Calculated properties

Task: estimate the r2SCAN+U result for Cu3Re4O12 in Im-3, cubic.
Answer: volume 10.8 Å^3/atom